Simulation summary

Crystal & Space group & Case & Method & Remark & Result \\
\hline
AsS$_2$ & P2$_1$ & - & AMSET without the carriers' screening of phonons (r²SCAN's bands fitted to HSE06's, with spin-orbit coupling) & - & mobility of electrons at 600 K by AMSET 14 cm²/(V s); peak power factor with electrons at 600 K by AMSET 9.9 μW/(cm K²); Seebeck coefficient with 10¹⁹ electrons per cm³ at 600 K by AMSET -396 μV/K; peak figure of merit with electrons at 600 K for an assumed lattice 0.37; mobility of electrons at 600 K by AMSET along the second-best axis 5 cm²/(V s); rate at which polar phonons scatter electrons in the pure crystal at 600 K 149.5 per ps \\
chalcopyrite-type LiPN$_2$ & - & - & HSE06+D3 & - & formation energy -1.02 eV/atom \\
Al2TeSe2 & I41md & Si on Al's site, in the growth that favours it most & r²SCAN+rVV10 with HSE06 band edges & further charges may be stable & formation energy with Fermi level at valence band top (charge +1) -0.49 eV; formation energy with Fermi level at valence band top (charge 0) 1.52 eV; formation energy with Fermi level at valence band top (charge -1) 3.37 eV \\
Al$_2$CS & I$\bar{4}$2d & - & r²SCAN & - & refractive indices for light polarised (across c) 2.475; refractive indices for light polarised (along c) 2.411 \\